crystal, space group, case, method, surface ionization potential [eV]
(10-1)-oriented monoclinic Ba₆Si₂O surface, "P2₁/c, #14", "Ba-terminated, with Ba and Ba beneath, from the bulk band edges", HSE06, 2.11
(001)-oriented monoclinic NbIBr₂Cl surface, "C2/m, #12", -, r2SCAN+rVV10, 6.49
(010)-oriented monoclinic MgSbSe₂Br surface, "C2/m, #12", 7.9 Å slab, TASK, 6.05
(100)-oriented orthorhombic HgCdPo₂ surface, "Pnma, #62", -, r2SCAN+rVV10, 4.69